Simulation summary

## monoclinic calcium bismuth aluminum oxide (Ca2BiAlO6) [No. 14], T/K = 300
r²SCAN results
κ_L: 4.6 W/(m K)
κ_L (isotopically pure): 4.6 W/(m K)
κ_L at 100 nm grain size: 3.3 W/(m K)
lattice thermal diffusivity: 1.6 mm²/s
C_V/V: 2.77 MJ/(m³ K)
mode-heat-capacity-weighted average anharmonic linewidth as a percentage of frequency: 2.2

## rhombohedral magnesium cadmium zinc oxide (Mg2CdZnO4) [No. 166]
N12 results
lowest q = 0 optical phonon frequency ν_opt (minus sign if imaginary): 97.09 cm^-1
average high-frequency dielectric constant: 4.143
long-wavelength refractive index n_∞ averaged over polarisation directions: 2.035

## cubic W-Fe compound WFe5 [No. 216]
r²SCAN results
optical absorption per unit volume of a small spherical particle in water between 400 and 700 nm: 11 μm²/μm³
optical absorption per unit volume of a small spherical particle in water between 700 and 1350 nm: 3.9 μm²/μm³

## HgZnSe2 [Pmn21]
HSE06 results
ΔE_f: -0.6 eV per atom

## rhombohedral AlCdPSe [No. 160], with the lattice vectors of ZnAlPSe
PBEsol results
lowest q = 0 optical phonon frequency ν_opt (minus sign if imaginary): 28.76 cm^-1

## tetragonal potassium gold iodide (K3AuI2) [No. 139]
HSE06 results
atomic volume: 44 A^3/atom

## orthorhombic Ca2SbF [No. 64]
r2SCAN+rVV10 results
energy above the convex hull: 83 meV/atom
cohesion energy: 4.33 eV per atom
calculated density: 3.70 g/cm3
formation enthalpy with spin-orbit coupling: -2.306 eV per atom

## tetragonal Ir-In-Pb compound Ir2InPb [No. 123], with the lattice vectors of Ir2InGa
PBEsol results
density of electronic states g(E) within roughly 0.2 eV on either side of the Fermi level: 0.324 states/eV per atom